Calculations on magnesium manganese sulfide (MgMn4S6) (#2) with r2SCAN meta-GGA yield a states at the Fermi level of 0.12 per eV per atom.
With r2SCAN+rVV10, we obtain for AgSe6Br2 (#2) a states at the Fermi level of 0.14 per eV per atom.
Calculations on Sc4C2BiAs (#187) with r2SCAN meta-GGA yield a states at the Fermi level of 0.26 per eV per atom.
With r2SCAN meta-GGA, we obtain for lutetium nickel silicide (LuNiSi3) (#65) a states at the Fermi level of 0.23 per eV per atom.
With r2SCAN meta-GGA, we obtain for the Hf-Zr-Rh compound Hf2Zr7Rh2 (#12) a states at the Fermi level of 1.20 per eV per atom.
With r2SCAN meta-GGA, we obtain for tantalum rhodium boride (Ta2RhB2) (#127) a states at the Fermi level of 0.49 per eV per atom.
Calculations on yttrium hafnium nitride (Y5Hf3N8) (#166) with r2SCAN meta-GGA yield a states at the Fermi level of 0.20 per eV per atom.
Calculations on the Sc-Fe-In compound Sc2FeIn8 (#123) with r2SCAN meta-GGA yield a states at the Fermi level of 0.41 per eV per atom.
Calculations on the Hf-Ru-Zn compound Hf6RuZn (#139) with r2SCAN meta-GGA yield a states at the Fermi level of 0.68 per eV per atom.
Calculations on MgNi5Al6 (Cmmm) with r2SCAN meta-GGA yield a states at the Fermi level of 0.29 per eV per atom.
Calculations on the Ca-Au-Al compound CaAu4Al3 (#123) with r2SCAN meta-GGA yield a states at the Fermi level of 0.34 per eV per atom.
With r2SCAN meta-GGA, we obtain for the Ti-V-Ru compound Ti3VRu2 (#123) a states at the Fermi level of 0.57 per eV per atom.
With r2SCAN meta-GGA, we obtain for the Ta-W-Cr-Mn compound TaWCrMn (#216) a states at the Fermi level of 0.30 per eV per atom.
Calculations on rhodium vanadium telluride (Rh2VTe6) (#12) with r2SCAN+rVV10 yield a states at the Fermi level of 0.38 per eV per atom.
Calculations on the Co-Ni-Rh compound CoNi4Rh4 (#139) with r2SCAN meta-GGA yield a states at the Fermi level of 1.04 per eV per atom.
With r2SCAN meta-GGA, we obtain for the Ag-In-Ga compound Ag3In2Ga (#63) a states at the Fermi level of 0.35 per eV per atom.
With r2SCAN+rVV10, we obtain for strontium zinc antimonide (SrZn3Sb3) (#148) a states at the Fermi level of 0.31 per eV per atom.
Calculations on yttrium iridium phosphide (YIrP) (#194) with r2SCAN meta-GGA yield a states at the Fermi level of 0.57 per eV per atom.
Calculations on Sc8IrGa3 (P63mc) with r2SCAN meta-GGA yield a states at the Fermi level of 0.12 per eV per atom.
Calculations on ordered Ta0.5Nb0.5Ga (#26) with r2SCAN meta-GGA yield a states at the Fermi level of 0.18 per eV per atom.
Calculations on CaRuPF (P4/nmm) with r2SCAN meta-GGA yield a states at the Fermi level of 0.27 per eV per atom.
With r2SCAN+rVV10, we obtain for La6SiSb2Te3 (C2/m) a states at the Fermi level of 0.39 per eV per atom.
Calculations on LaMgGe2 (Pnma) with r2SCAN meta-GGA yield a states at the Fermi level of 0.34 per eV per atom.
With r2SCAN meta-GGA, we obtain for Mg6Ir2Pt (P-3m1) a states at the Fermi level of 0.20 per eV per atom.